DFT results

rock-salt tin selenide by DFT-PBEsol → volume of the conventional unit cell 210.1 Å³, number of atoms in the cell 8